First-principles data

Compound; Symmetry; Case; Theory; Remark; Magnetic moment per atom [μ_B/atom]
Fe3Al8; C2/c; -; r2SCAN; -; 0.00
Sc2Ni21B6; Fm-3m; -; r2SCAN; -; 0.04
CuAlF₆; P3̄, No. 147; (0001) biaxial strain, ε = -1.6%; PBEsol; doubtful; 0.08
sulvanite Cu₃VS₄; P4̄3m, No. 215; -; r2SCANh; -; 0.00
OsRh₁₅As₈; P4̄2m, No. 111; -; r2SCAN; -; 0.00
MnGe(BO₃)₂; R3̄, No. 148; -; r2SCAN+U; -; 0.00
Na₂CdSn; P6₃/mmc, No. 194; -; r2SCAN; -; 0.00
MgMoF₆; P3̄1c, No. 163; (0001) biaxial strain, ε = -0.8%; HSE06; -; 0.25
Zn3CoTaN4; Pm; -; r2SCAN; the magnetic order is undecided; 0.22
NaNiH₃; Pm3̄m, No. 221; -; r2SCAN; -; 0.00
BaSr₆Ca₂; C2/m, No. 12; -; r2SCAN; -; 0.08
ScPtCd; P6̄2m, No. 189; -; r2SCAN; -; 0.00
Sr2ScRuO6; Fm-3m; on the lattice of Ba2ScRuO6; HSE06; -; 0.30
K3Na(NO3)2; P-3m1; -; r2SCAN; -; 0.00
BaMnF₆; Fm3̄m, No. 225; -; r2SCAN+U; -; 0.00
MnTcO₄Cl; C2/m, No. 12; -; r2SCAN+U; -; 0.00
MnIr₂Al; P4/mmm, No. 123; -; LDA; -; 0.99
MnN2Cl2; C2/m; -; r2SCAN+rVV10; -; 0.00
Rb₄PbPa₃O₁₂; Im3̄m, No. 229; -; r2SCAN; -; 0.05
Ti₂Co₃Ga(101̄0); P3̄m1, No. 164; 10.6-Å-thick slab; r2SCAN; doubtful; 0.38
Ba₅Ca₂Ta₃O₁₅; I4/m, No. 87; -; r2SCAN; -; 0.04
NpGa₄; Imma, No. 74; -; r2SCAN; -; 0.00
Sr7PbO8; Fm-3m; -; HSE06; -; 0.00
RbCuBr₂F; P2₁/m, No. 11; -; r2SCAN+rVV10; -; 0.00
SmCsSe₂; R3̄m, No. 166; -; r2SCAN; -; 1.25
Y₆IrTe₅; C2/m, No. 12; -; r2SCAN+rVV10; -; 0.08
Li4CoTiO6; C2; -; r2SCAN+U; -; 0.00
Rb₄TlNi₃F₁₂; Im3̄m, No. 229; -; r2SCAN+U; -; 0.00
Ti₂₇CuP₁₆; Cm, No. 8; -; r2SCAN; -; 0.03
SrCaCo(PO₄)₂; P1̄, No. 2; -; r2SCAN+U; -; 0.00
rhombohedral bismuth triselenide; -; -; r2SCAN+rVV10; -; 0.00
Sc₅SiTe₅; C2/m, No. 12; -; r2SCAN; -; 0.00